DFT results

Ba2Sr6MnTi7O24 (Cmm2) was studied in r2SCAN+U, where its ratio of bulk modulus to shear modulus equals 1.44, its speed of longitudinal sound waves equals 7.61 km/s, its transverse speed of sound equals 4.57 km/s, its mean sound speed equals 5.05 km/s, its θ_Debye equals 656 K and its theoretical minimum κL equals 1.8 W/(m K).
Within DFT-HSE06, Cs2SiF6 (Fm-3m) is found to have a calculated minimum direct band gap of 9.33 eV and a calculated band gap including spin-orbit coupling of 9.32 eV.
CaMnSi2O6 (C2/c) (temp. 600 K) was studied in r2SCAN+U, where its median phonon group velocity (heat-carrying modes, κ_max direction) equals 2.7 km/s and its τ_median of heat carriers along the axis of largest κ equals 0.70 ps.
Pb3SnMgTe5 (R3m) (-3% uniaxial deformation along [11-20], cell otherwise fixed) was studied in vdW-DF2, where its me* equals 0.20 m₀.
Within DFT-PBEsol, Ag2CdGeSe3Te (Cm) ((010) in-plane biaxial strain of -0.8%) is found to have a lowest q = 0 optical phonon frequency ν_opt (minus sign if imaginary) of 22.88 1/cm.
Within DFT-r2SCAN, Y4CoRh (C2/c) is found to have a mean net atomic charge of Y from Bader analysis of 1.26 e, a mean net atomic charge of Co from Bader analysis of -2.23 e and a mean net atomic charge of Rh from Bader analysis of -2.79 e.
Within DFT-HSE06, Co2AgSn (P4/mmm) is found to have a D(E) averaged from about 0.4 eV below to about 0.4 eV above EF of 0.343 states/eV per atom, a spin polarisation near the Fermi level of -30.40 % and a largest atomic spin magnetic moment of 1.674 μ_B.
MgNi2O3 (Immm) (temp. 600 K) was studied in r2SCAN+U, where its frequency at 50% cumulative lattice thermal conductivity for 100 nm grains equals 136 1/cm and its frequency at 90% cumulative lattice thermal conductivity for 100 nm grains equals 342 1/cm.
A N_{Te} center in Cu2Al2TeS3 (C2) (optimal growth conditions for forming the defect) was studied in r2SCAN with HSE06 band edges (remark: further charges may be stable), where its midgap formation energy equals 1.99 eV.
Within DFT-r2SCAN, MnFe3Al (P21/c) is found to have a magnitude of the Al quadrupole coupling constant of 3.26 MHz and a highest nuclear quadrupole resonance frequency of aluminum of 0.946 MHz.
cubic ZrC (temp. 600 K) was studied in DFT-r2SCAN, where its 50% thermal conductivity accumulation frequency equals 177 1/cm and its 90% thermal conductivity accumulation frequency equals 473 1/cm.
Cu6Au2Ge (P2/m) was studied in DFT-r2SCAN, where its mean net atomic charge of Cu from Bader analysis equals 0.15 e, its mean net atomic charge of Au from Bader analysis equals -0.41 e and its mean net atomic charge of Ge from Bader analysis equals -0.06 e.
Within r2SCAN+U and HSE06, K5V3F14 (Cccm) is found to have a wavenumber of the most intense infrared band of 490 1/cm, an intensity of the strongest infrared line of 776 km/mol, a total infrared absorption intensity of 5660 km/mol and a highest polar longitudinal optical phonon frequency of 615 1/cm.
SrCoF4 (I41/a) was studied in r2SCAN+U (remark: elastically unstable), where its single-crystal elastic constant C11 equals 93.4 GPa, its single-crystal elastic constant C12 equals 60.5 GPa, its single-crystal elastic constant C13 equals 34.8 GPa, its single-crystal elastic constant C33 equals 83.6 GPa, its single-crystal elastic constant C44 equals 16.2 GPa and its single-crystal elastic constant C66 equals -22.0 GPa.
Within r2SCAN+rVV10, TbSb2 (Cmce) is found to have a compression modulus of 67 GPa.
Within r2SCAN+rVV10, CoPdSe4 (P2/m) is found to have an EFG Vzz (Co) of 2.18 ×10²¹ V/m², an EFG asymmetry parameter η at the Co site of 0.65, a magnitude of the Co quadrupole coupling constant of 22.1 MHz and a highest nuclear quadrupole resonance frequency of cobalt of 4.53 MHz.